{"compound": "monoclinic Pt2BiSbAs2", "space_group": "P2_1", "method": "MS2", "DOS within ~0.4 eV of EF [states/eV per atom]": 0.183}
{"compound": "tetragonal Co2ZrSi2", "space_group": "I4/mmm", "system": "Sr on the Zr site, 1/5 substitution", "method": "r2SCAN", "DOS within ~0.4 eV of EF [states/eV per atom]": 0.496}
{"compound": "Ba3Hf3Sb2P4", "space_group": "P-1", "method": "HSE06", "DOS within ~0.4 eV of EF [states/eV per atom]": 0.143, "energy of mixing ΔE_mix (reference states: BaHfP2 and BaHfSb2, both in space group R-3m) [meV/atom]": 36.51}
{"compound": "tetragonal Ti2MnPt2CuAl2", "space_group": "P-4m2", "system": "Si on the Al site, 1/8 substitution", "method": "HSE06", "DOS within ~0.4 eV of EF [states/eV per atom]": 0.171}
{"compound": "orthorhombic Ta3W2Mo", "space_group": "Cmmm", "method": "PBEsol", "DOS within ~0.4 eV of EF [states/eV per atom]": 0.742}
{"compound": "tetragonal La2Pd4Al3Si", "space_group": "P-4m2", "system": "In on the Pd site (site 2 of 3), 1/16 substitution", "method": "r2SCAN+SOC", "DOS within ~0.4 eV of EF [states/eV per atom]": 0.570}
{"compound": "tetragonal PtGaSi", "space_group": "P4/nmm", "system": "neutral Pt-on-Si antisite, supercell of 24 atoms", "method": "MS0", "DOS within ~0.4 eV of EF [states/eV per atom]": 0.366}
{"compound": "monoclinic WB", "space_group": "P2_1/m", "method": "PBEsol", "DOS within ~0.4 eV of EF [states/eV per atom]": 0.386}
{"compound": "monoclinic Zr6MoAg", "space_group": "C2/m", "system": "W on the Mo site, 1/4 substitution", "method": "r2SCAN+SOC", "DOS within ~0.4 eV of EF [states/eV per atom]": 1.030}
{"compound": "cubic perovskite KCuF3", "method": "rev-vdW-DF2", "DOS within ~0.4 eV of EF [states/eV per atom]": 0.333}
{"compound": "rhombohedral Fe2Se3", "space_group": "R-3", "system": "ferromagnetic order", "method": "PBEsol", "DOS within ~0.4 eV of EF [states/eV per atom]": 1.071, "degree of spin polarisation around EF [%]": -26.93, "largest on-site spin moment [Bohr magnetons]": 1.542}
{"compound": "tetragonal V7Pd9", "space_group": "I4/mmm", "system": "cell parameters taken from Mn7Pd9", "method": "HSE06", "DOS within ~0.4 eV of EF [states/eV per atom]": 0.832}